When orthorhombic barium lanthanum silver selenide (BaLaAgSe3) (No. 63) is calculated with r²SCAN+rVV10, the elastic stiffness constant C11 is 95.0 GPa, the elastic stiffness constant C12 is 33.9 GPa, the elastic stiffness constant C13 is 23.4 GPa, the elastic stiffness constant C22 is 63.2 GPa, the elastic stiffness constant C23 is 28.7 GPa and the elastic stiffness constant C33 is 82.7 GPa.
When orthorhombic hafnium tantalum boride (HfTaB4) (No. 71) is calculated with DFT (r2SCAN), the elastic stiffness constant C11 is 622 GPa, the elastic stiffness constant C12 is 106 GPa, the elastic stiffness constant C13 is 168 GPa, the elastic stiffness constant C22 is 628 GPa, the elastic stiffness constant C23 is 170 GPa and the elastic stiffness constant C33 is 451 GPa.
We ran DFT (r2SCAN) on C15 TiFe2 and found that its elastic stiffness constant C11 is 240 GPa, its elastic stiffness constant C12 is 98.2 GPa and its elastic stiffness constant C44 is 107 GPa.
When triclinic Mn3CrSn2(PO4)6 (No. 1) is calculated with r²SCAN+U, the elastic stiffness constant C45 is 0.8 GPa, the elastic stiffness constant C46 is 9.3 GPa and the elastic stiffness constant C56 is 12.9 GPa.
When cubic rubidium nickel chloride (Rb2NiCl6) (No. 225) is calculated with r²SCAN+U+rVV10, the elastic stiffness constant C11 is 29.7 GPa, the elastic stiffness constant C12 is 14.6 GPa and the elastic stiffness constant C44 is 13.8 GPa.
We ran DFT (r2SCAN) on tetragonal intermetallic MgPd4Ag4 (No. 139) and found that its elastic stiffness constant C11 is 210 GPa, its elastic stiffness constant C12 is 71.3 GPa, its elastic stiffness constant C13 is 109 GPa, its elastic stiffness constant C33 is 165 GPa, its elastic stiffness constant C44 is 60.0 GPa and its elastic stiffness constant C66 is 23.8 GPa.
When Ir3GeB (P21/m) is calculated with DFT (r2SCAN), the elastic stiffness constant C11 is 520 GPa, the elastic stiffness constant C12 is 191 GPa, the elastic stiffness constant C13 is 181 GPa, the elastic stiffness constant C22 is 337 GPa, the elastic stiffness constant C23 is 252 GPa and the elastic stiffness constant C33 is 367 GPa.
We ran DFT (r2SCAN) on orthorhombic La4SiO8 (No. 62) and found that its elastic stiffness constant C44 is 47.2 GPa, its elastic stiffness constant C55 is 42.3 GPa and its elastic stiffness constant C66 is 45.4 GPa.
When orthorhombic strontium lanthanum copper sulfide (SrLaCuS3) (No. 63) is calculated with DFT (r2SCAN), the elastic stiffness constant C11 is 123 GPa, the elastic stiffness constant C12 is 35.3 GPa, the elastic stiffness constant C13 is 24.1 GPa, the elastic stiffness constant C22 is 70.1 GPa, the elastic stiffness constant C23 is 33.3 GPa and the elastic stiffness constant C33 is 96.2 GPa.
When ZnMnWO6 (P42nm) is calculated with r²SCAN+U and HSE06, the elastic stiffness constant C11 is 275 GPa, the elastic stiffness constant C12 is 189 GPa, the elastic stiffness constant C13 is 146 GPa, the elastic stiffness constant C33 is 413 GPa, the elastic stiffness constant C44 is 94.2 GPa and the elastic stiffness constant C66 is 186 GPa.
When Na2Fe3Cl8 (R-3) is calculated with r²SCAN+U, the elastic stiffness constant C15 is 0.0 GPa.
When monoclinic RbBS3 (No. 14) is calculated with DFT (r2SCAN), the elastic stiffness constant C46 is -0.5 GPa.
We ran DFT (r2SCAN) on monoclinic intermetallic Nb4CoRu5 (No. 12) and found that its elastic stiffness constant C46 is -5.6 GPa.
We ran r²SCAN+rVV10 on monoclinic C5H5Cl2CuNO (No. 14) and found that its elastic stiffness constant C11 is 35.4 GPa, its elastic stiffness constant C12 is 11.0 GPa, its elastic stiffness constant C13 is 12.9 GPa, its elastic stiffness constant C22 is 26.1 GPa, its elastic stiffness constant C23 is 7.4 GPa and its elastic stiffness constant C33 is 15.3 GPa.
When hexagonal intermetallic WRu3 (No. 187) is calculated with DFT (r2SCAN), the elastic stiffness constant C11 is 509 GPa, the elastic stiffness constant C12 is 259 GPa, the elastic stiffness constant C13 is 200 GPa, the elastic stiffness constant C33 is 614 GPa and the elastic stiffness constant C44 is 141 GPa.
When monoclinic CsThS2F (No. 11) is calculated with r²SCAN+rVV10, the elastic stiffness constant C11 is 32.6 GPa, the elastic stiffness constant C12 is 19.7 GPa, the elastic stiffness constant C13 is 19.8 GPa, the elastic stiffness constant C22 is 84.5 GPa, the elastic stiffness constant C23 is 21.4 GPa and the elastic stiffness constant C33 is 34.1 GPa.
When tetragonal Sr2(HF)2(HF2)2(PF6)F (No. 91) is calculated with DFT (r2SCAN), the elastic stiffness constant C11 is 54.7 GPa, the elastic stiffness constant C12 is 24.0 GPa, the elastic stiffness constant C13 is 24.0 GPa, the elastic stiffness constant C33 is 70.8 GPa, the elastic stiffness constant C44 is 17.3 GPa and the elastic stiffness constant C66 is 13.9 GPa.
When rhombohedral CdIn4P4S (No. 160) is calculated with r²SCAN+rVV10, the elastic stiffness constant C11 is 117 GPa, the elastic stiffness constant C12 is 48.1 GPa, the elastic stiffness constant C13 is 41.2 GPa, the elastic stiffness constant C33 is 124 GPa, the elastic stiffness constant C44 is 25.3 GPa and the elastic stiffness constant C14 is -10.4 GPa.
When triclinic iron molybdenum sulfide (FeMo3S4) (No. 2) is calculated with DFT (r2SCAN), the elastic stiffness constant C44 is 45.5 GPa, the elastic stiffness constant C55 is 40.8 GPa, the elastic stiffness constant C66 is 33.2 GPa, the elastic stiffness constant C14 is 3.4 GPa, the elastic stiffness constant C15 is 30.9 GPa and the elastic stiffness constant C16 is -3.4 GPa.
We ran DFT (r2SCAN) on orthorhombic scandium iridium boride (Sc3IrB7) (No. 63) and found that its elastic stiffness constant C11 is 451 GPa, its elastic stiffness constant C12 is 88.8 GPa, its elastic stiffness constant C13 is 94.4 GPa, its elastic stiffness constant C22 is 402 GPa, its elastic stiffness constant C23 is 89.2 GPa and its elastic stiffness constant C33 is 478 GPa.
We ran DFT (r2SCAN) on monoclinic RbBe2P3O10 (No. 15) and found that its elastic stiffness constant C44 is 30.5 GPa, its elastic stiffness constant C55 is 20.1 GPa, its elastic stiffness constant C66 is 33.2 GPa, its elastic stiffness constant C15 is 6.0 GPa, its elastic stiffness constant C25 is -7.6 GPa and its elastic stiffness constant C35 is -0.6 GPa.
We ran r²SCAN+rVV10 on GaAlBi2 (I-42d) and found that its elastic stiffness constant C11 is 68.4 GPa, its elastic stiffness constant C12 is 34.0 GPa, its elastic stiffness constant C13 is 34.0 GPa, its elastic stiffness constant C33 is 68.4 GPa, its elastic stiffness constant C44 is 33.1 GPa and its elastic stiffness constant C66 is 33.0 GPa.
When orthorhombic intermetallic BaCa2Ga (No. 63) is calculated with DFT (r2SCAN), the elastic stiffness constant C44 is 10.0 GPa, the elastic stiffness constant C55 is 23.0 GPa and the elastic stiffness constant C66 is 16.8 GPa.
We ran DFT (r2SCAN) on monoclinic scandium hafnium nitride (Sc5HfN5) (No. 12) and found that its elastic stiffness constant C46 is 2.0 GPa.